DFT results

Ag2NiPd2 (space group R-3m, rhombohedral) by r2SCAN → largest atom-resolved magnetic moment 1.12 Bohr magnetons, volume magnetization μ0M 0.00 T, magnitude of the spin polarisation P at the Fermi energy 0.00 %, E(lowest non-FM order) − E(FM) -7 meV per magnetic atom
As3Mn4Ni4Sb (space group P-43m, cubic) by r2SCAN → largest atom-resolved magnetic moment 3.81 Bohr magnetons, volume magnetization μ0M 1.02 T, magnitude of the spin polarisation P at the Fermi energy 76 %, E(lowest non-FM order) − E(FM) 156 meV per magnetic atom
VTe (space group P63/mmc) by r2SCAN+rVV10 → largest atom-resolved magnetic moment 2.59 Bohr magnetons, volume magnetization μ0M 0.00 T, E(lowest non-FM order) − E(FM) -126 meV per magnetic atom
Mg5CrAs4 (space group P21/m) by r2SCAN+rVV10 (remark: the magnetic order is undecided) → largest atom-resolved magnetic moment 3.49 Bohr magnetons, volume magnetization μ0M 0.23 T, magnitude of the spin polarisation P at the Fermi energy 100 %, E(lowest non-FM order) − E(FM) 0.0 meV per magnetic atom